* Br$_9$Cs$_3$V$_2$ (P$\bar{3}$m1): r2SCAN+U+rVV10 (remark: the magnetic order is undecided) site magnetic moment (max.) 1.82 μB, saturation magnetization 0.00 T, E(lowest non-FM order) − E(FM) 0.0 meV per magnetic atom
* CoF$_4$O$_2$W (Cm): GGA-PBE site magnetic moment (max.) 2.48 μB, saturation magnetization 0.00 T, E(lowest non-FM order) − E(FM) -26 meV per magnetic atom
* Be$_3$Mn (P6$_3$/mmc): r2SCAN meta-GGA site magnetic moment (max.) 2.65 μB, saturation magnetization 0.81 T, absolute DOS spin polarization at E$_F$ 2 %
* GaGeMn (P4/nmm): r2SCAN+rVV10 site magnetic moment (max.) 3.10 μB, saturation magnetization 0.00 T, absolute DOS spin polarization at E$_F$ 0.0 %, E(lowest non-FM order) − E(FM) -4 meV per magnetic atom; vs experimental value: ordered moment = 1.66 μB (Cu2Sb type, for Mn, M(I) site), saturation magnetisation = 0.417 T (293 K)
* HfIrK$_2$O$_6$ (Fmmm): r2SCAN meta-GGA site magnetic moment (max.) 1.01 μB, saturation magnetization 0.00 T, E(lowest non-FM order) − E(FM) -97 meV per magnetic atom
* Cl$_7$MnW (P4$_2$/mmc): r2SCAN+U site magnetic moment (max.) 4.41 μB, saturation magnetization 0.00 T, E(lowest non-FM order) − E(FM) -20 meV per magnetic atom
* Cr$_2$O$_6$Sb (P4$_2$/mnm): GGA-PBE site magnetic moment (max.) 2.04 μB, saturation magnetization 0.61 T, absolute DOS spin polarization at E$_F$ 100 %, E(lowest non-FM order) − E(FM) 9 meV per magnetic atom
* GaMo$_2$O$_6$V (R$\bar{3}$): r2SCAN+U (remark: the magnetic order is undecided) site magnetic moment (max.) 1.68 μB, saturation magnetization 0.00 T, E(lowest non-FM order) − E(FM) -212 meV per magnetic atom
* spinel mercury chromium sulfide: r2SCAN meta-GGA site magnetic moment (max.) 2.80 μB; vs experimental value: ordered moment = 2.71 μB (for Cr, 4.2 K)
* ISeV (P$\bar{3}$m1): r2SCAN+rVV10 site magnetic moment (max.) 2.01 μB, saturation magnetization 0.00 T, E(lowest non-FM order) − E(FM) -11 meV per magnetic atom
* As$_3$Ca$_5$ (P6$_3$/mcm): r2SCAN+rVV10 site magnetic moment (max.) 0.06 μB, saturation magnetization 0.05 T, absolute DOS spin polarization at E$_F$ 3 %
* bismuth ferrite (P6$_3$/mmc): r2SCAN+U site magnetic moment (max.) 3.85 μB, saturation magnetization 0.00 T, E(lowest non-FM order) − E(FM) -149.3 meV per magnetic atom; vs experimental value: BiFeO3 (R3c): ordered moment = 3.75 μB (for Fe); BiFeO3 (rhombohedral, R3c): saturation magnetisation = 0.00616 T (film, weak ferromagnetism, from M-H loop)